{"formula": "calcium carbonate (CaCO₃)", "sg": "P1̄", "xc": "r²SCAN+U, scaled to measurement", "E_em(Mn²⁺) from r²SCAN+U [eV]": 2.02}